DFT results

PBEsol+DMFT gives the platinum palladium silicide PtPdSi (space group No. 216) a Sommerfeld parameter γ of 3.123 mJ/(mol K²).